Computed values

Na4Mn4P3N [C2/m, no. 12] by DFT (r2SCAN) -> unit cell volume (Z = 4) 863.0 Å³
InVO3 [P4mm] by r2SCAN+U -> volume of the unit cell 65.05 Å³, number of formula units Z 1
W2GaC [Cm, no. 8] by DFT (r2SCAN) -> unit cell volume (Z = 2) 105.0 Å³, volume per atom 13.12 Å³
MnFe [Pm-3m] by PET-OMat-S (machine-learned potential) -> volume of the unit cell (2 atoms) 22.17 Å³, volume per atom 11.09 Å³
rocksalt lead selenide [Fm-3m, no. 225] by DFT (PBEsol) -> unit cell volume (Z = 4) 227.3 Å³
AlHfTaO6 [P42nm, no. 102] by DFT (PBEsol) -> unit cell volume (Z = 2) 198.1 Å³, volume per atom 11.01 Å³
Rn [P63/mmc] by DFT (LDA) -> unit cell volume (2 atoms) 109.5 Å³
Ta2O5 (tantalum pentoxide) [I4/mmm, no. 139] by DFT (PBE) -> unit-cell volume (Z = 2) 263.1 Å³
Sc3CoNi8 [R3m, no. 160] by DFT (r2SCAN) -> conventional cell volume (hexagonal axes, 36 atoms) 462.6 Å³, volume per atom 12.85 Å³
KAgCdSeS [P-1] by DFT (PBEsol) -> conventional cell volume 266.6 Å³, number of formula units Z 2, volume per atom 26.66 Å³
LiBa4CuC2O10 [I-42m] by DFT (r2SCAN) -> unit cell volume (Z = 2) 506.3 Å³, volume per atom 14.06 Å³
Nb2B3 [Cmcm, no. 63] by PET-OMat-S (machine-learned potential) -> cell volume 204.5 Å³, number of formula units Z 4
Ba2PN3 [Cmcm, no. 63] by DFT (PBEsol) -> volume of the unit cell 407.6 Å³, number of formula units Z 4, volume per atom 16.98 Å³
LuInSi2O7 [C2, no. 5] by DFT (LDA) -> unit cell volume 263.8 Å³, number of atoms in the cell 22
CuRh2Te4 [Fd-3m, no. 227] by MACE-MPA-0 (machine-learned potential) -> cell volume V 1355 Å³, number of atoms in the cell 56, volume per atom 24.19 Å³
La3Cu [Imm2] by DFT (PBEsol) -> unit-cell volume 225.5 Å³, number of atoms in the cell 8
Rb3OCl [Pnma, no. 62] by DFT (r2SCAN) -> volume of the unit cell 592.0 Å³, number of atoms in the cell 20, volume per atom 29.60 Å³
Sn3ZnSe4 [Amm2, no. 38] by DFT (PBEsol) -> volume of the conventional unit cell 400.9 Å³, number of atoms in the cell 16
In2HfSe4 [P3m1, no. 156] by DFT (r2SCAN) -> unit cell volume 204.0 Å³, number of atoms in the cell 7
Ce2Ru2Al [Cmce] by DFT (r2SCAN) -> unit cell volume (Z = 4) 409.5 Å³
LiGaO2 (lithium gallate) [Pna21, no. 33] by DFT (r2SCAN) -> unit cell volume 172.3 Å³, number of formula units Z 4, volume per atom 10.77 Å³
ZnSb2O3Br2 [P-1, no. 2] by r2SCAN+rVV10 -> cell volume V (16 atoms) 338.2 Å³
Ti2GeO [R3m] by DFT (r2SCAN) -> unit cell volume (hexagonal axes) 152.6 Å³, number of atoms in the cell 12, volume per atom 12.71 Å³
AcOCl (actinium oxychloride) [P4/nmm, no. 129] by DFT (PBEsol) -> unit-cell volume 124.7 Å³, number of formula units Z 2